DFT results

- BaCr(AsO₄)₂ (space group C2/m, No. 12), for T = 300 K: r2SCAN+U lattice thermal conductivity within one 100 nm grain (a) 1.9 W/(m K), lattice thermal conductivity within one 100 nm grain (b) 3.3 W/(m K), lattice thermal conductivity within one 100 nm grain (c) 1.4 W/(m K)
- LiLa₂FeO₆ (space group R3̄, No. 148), for T = 300 K: r2SCAN+U lattice thermal conductivity within one 100 nm grain (a) 1.9 W/(m K), lattice thermal conductivity within one 100 nm grain (b) 1.9 W/(m K), lattice thermal conductivity within one 100 nm grain (c) 2.7 W/(m K)
- SrRuO₄ (space group I4₁/a, No. 88), for T = 300 K: r²SCAN lattice thermal conductivity within one 100 nm grain (a) 1.6 W/(m K), lattice thermal conductivity within one 100 nm grain (b) 1.6 W/(m K), lattice thermal conductivity within one 100 nm grain (c) 1.5 W/(m K)
- Ba2GeN2 (space group Cmce), at 300 K: r²SCAN (remark: metallic, and in good metals electrons carry most of the heat; the lattice part leaves out scattering by electrons, so may be too high) lattice thermal conductivity within one 100 nm grain (a) 1.2 W/(m K), lattice thermal conductivity within one 100 nm grain (b) 1.0 W/(m K), lattice thermal conductivity within one 100 nm grain (c) 0.94 W/(m K)
- Na₂PdH₄ (space group I4/mmm, No. 139), for T = 300 K: r²SCAN lattice thermal conductivity within one 100 nm grain (a) 3.6 W/(m K), lattice thermal conductivity within one 100 nm grain (b) 3.6 W/(m K), lattice thermal conductivity within one 100 nm grain (c) 2.7 W/(m K)
- CuMnTe4O10 (space group P42/nbc), at 300 K: r2SCAN+U lattice thermal conductivity within one 100 nm grain (a) 0.98 W/(m K), lattice thermal conductivity within one 100 nm grain (b) 0.98 W/(m K), lattice thermal conductivity within one 100 nm grain (c) 2.0 W/(m K)
- Na2BaMg(PO4)2 (space group P-3), at 300 K: r²SCAN lattice thermal conductivity within one 100 nm grain (a) 1.8 W/(m K), lattice thermal conductivity within one 100 nm grain (b) 1.8 W/(m K), lattice thermal conductivity within one 100 nm grain (c) 1.5 W/(m K)
- α-VO(TeO₃) (space group P2₁/c, No. 14), for T = 300 K: r2SCAN+U lattice thermal conductivity within one 100 nm grain (a) 4.8 W/(m K), lattice thermal conductivity within one 100 nm grain (b) 4.0 W/(m K), lattice thermal conductivity within one 100 nm grain (c) 4.5 W/(m K)
- NiSiO3 (space group C2/c), at 300 K: r2SCAN+U lattice thermal conductivity within one 100 nm grain (a) 3.6 W/(m K), lattice thermal conductivity within one 100 nm grain (b) 2.9 W/(m K), lattice thermal conductivity within one 100 nm grain (c) 6.6 W/(m K)
- SrLaCoO4 (space group I4mm), at 600 K: r2SCAN+U lattice thermal conductivity within one 100 nm grain (a) 3.1 W/(m K), lattice thermal conductivity within one 100 nm grain (b) 3.1 W/(m K), lattice thermal conductivity within one 100 nm grain (c) 2.5 W/(m K)
- Ba₃MnNb₂O₉ (barium manganese niobate) (space group P3̄m1, No. 164), for T = 600 K: r2SCAN+U lattice thermal conductivity within one 100 nm grain (a) 2.0 W/(m K), lattice thermal conductivity within one 100 nm grain (b) 2.0 W/(m K), lattice thermal conductivity within one 100 nm grain (c) 1.7 W/(m K)
- As₂O₅ (arsenic pentoxide) (space group P2₁2₁2₁, No. 19), for T = 300 K: r²SCAN lattice thermal conductivity within one 100 nm grain (a) 6.4 W/(m K), lattice thermal conductivity within one 100 nm grain (b) 1.9 W/(m K), lattice thermal conductivity within one 100 nm grain (c) 2.2 W/(m K)
- Cs₃V₂Cl₉ (space group P6₃/mmc, No. 194), for T = 300 K: r2SCAN+U+rVV10 lattice thermal conductivity within one 100 nm grain (a) 0.52 W/(m K), lattice thermal conductivity within one 100 nm grain (b) 0.52 W/(m K), lattice thermal conductivity within one 100 nm grain (c) 0.47 W/(m K)
- Ga2O3 (space group P63/mmc), at 300 K: r²SCAN lattice thermal conductivity within one 100 nm grain (a) 5.1 W/(m K), lattice thermal conductivity within one 100 nm grain (b) 5.1 W/(m K), lattice thermal conductivity within one 100 nm grain (c) 4.8 W/(m K)
- SrCuScS₃ (space group Cmcm, No. 63), for T = 300 K: r²SCAN lattice thermal conductivity within one 100 nm grain (a) 3.2 W/(m K), lattice thermal conductivity within one 100 nm grain (b) 1.3 W/(m K), lattice thermal conductivity within one 100 nm grain (c) 1.8 W/(m K)
- Ca₂ZnN₂ (space group I4/mmm, No. 139), for T = 300 K: r²SCAN lattice thermal conductivity within one 100 nm grain (a) 6.9 W/(m K), lattice thermal conductivity within one 100 nm grain (b) 6.9 W/(m K), lattice thermal conductivity within one 100 nm grain (c) 10 W/(m K)
- Na₃Ca₃GaP₄ (space group P6₃mc, No. 186), for T = 600 K: r²SCAN lattice thermal conductivity within one 100 nm grain (a) 0.97 W/(m K), lattice thermal conductivity within one 100 nm grain (b) 0.97 W/(m K), lattice thermal conductivity within one 100 nm grain (c) 0.99 W/(m K)
- K3BaCu7S6 (space group C2/m), at 300 K: r²SCAN lattice thermal conductivity within one 100 nm grain (a) 0.93 W/(m K), lattice thermal conductivity within one 100 nm grain (b) 0.86 W/(m K), lattice thermal conductivity within one 100 nm grain (c) 0.69 W/(m K)
- WTeSe (space group C2/m, No. 12), for T = 600 K: r2SCAN+rVV10 (remark: metallic, and in good metals electrons carry most of the heat; the lattice part leaves out scattering by electrons, so may be too high) lattice thermal conductivity within one 100 nm grain (a) 1.3 W/(m K), lattice thermal conductivity within one 100 nm grain (b) 3.8 W/(m K), lattice thermal conductivity within one 100 nm grain (c) 5.8 W/(m K)
- CaMg₂Bi₂ (space group P3̄m1, No. 164), for T = 300 K: r2SCAN+rVV10 lattice thermal conductivity within one 100 nm grain (a) 3.1 W/(m K), lattice thermal conductivity within one 100 nm grain (b) 3.1 W/(m K), lattice thermal conductivity within one 100 nm grain (c) 2.8 W/(m K)
- Gd2GeO5 (space group Pnma), at 600 K: r²SCAN lattice thermal conductivity within one 100 nm grain (a) 1.9 W/(m K), lattice thermal conductivity within one 100 nm grain (b) 3.4 W/(m K), lattice thermal conductivity within one 100 nm grain (c) 1.8 W/(m K)
- ordered MoSe₀.₅S₁.₅ (space group P3m1, No. 156), for T = 300 K: r2SCAN+rVV10 lattice thermal conductivity within one 100 nm grain (a) 33 W/(m K), lattice thermal conductivity within one 100 nm grain (b) 33 W/(m K), lattice thermal conductivity within one 100 nm grain (c) 0.52 W/(m K)
- Ba₂CoGe₂O₇ (space group P4̄2₁m, No. 113), for T = 600 K: r2SCAN+U lattice thermal conductivity within one 100 nm grain (a) 1.2 W/(m K), lattice thermal conductivity within one 100 nm grain (b) 1.2 W/(m K), lattice thermal conductivity within one 100 nm grain (c) 0.93 W/(m K)
- AgZn₂BO₄ (space group I4̄2m, No. 121), for T = 600 K: r²SCAN lattice thermal conductivity within one 100 nm grain (a) 2.7 W/(m K), lattice thermal conductivity within one 100 nm grain (b) 2.7 W/(m K), lattice thermal conductivity within one 100 nm grain (c) 1.9 W/(m K)